[r²SCAN, fully quasi-harmonic] 2H delafossite copper indium oxide: mean linear thermal expansion at 300 K in the full quasi-harmonic approximation by r2SCAN = 4.3 10⁻⁶/K
[DFT (r2SCAN)] BaLa2ZnO5 in I4/mcm: mean linear thermal expansion at 300 K in the full quasi-harmonic approximation by r2SCAN = 15.2 10⁻⁶/K, share of the positive part of the expansion at 300 K that modes with a negative Grüneisen parameter cancel, by r2SCAN = 0.0 %
[r²SCAN, fully quasi-harmonic] matlockite-type SrBrF in P4/nmm: mean linear thermal expansion at 300 K in the full quasi-harmonic approximation by r2SCAN = 34.5 10⁻⁶/K
[DFT (r2SCAN)] CaB2C4 in Amm2: mean linear thermal expansion at 300 K in the full quasi-harmonic approximation by r2SCAN = 4.3 10⁻⁶/K, share of the other modes' expansion at 300 K that stiffening modes cancel, by r2SCAN = 0.0 %